LaMgIn4O8 (#160) by DFT (r2SCAN) => absorption of a small sphere in water (400 to 700 nm) 5.0 μm²/μm³, absorption of a small sphere in water (700 to 1350 nm) 12 μm²/μm³
CaPd3In5 (#63) by DFT (r2SCAN) => absorption of a small sphere in water (400 to 700 nm) 22 μm²/μm³, absorption of a small sphere in water (700 to 1350 nm) 4.2 μm²/μm³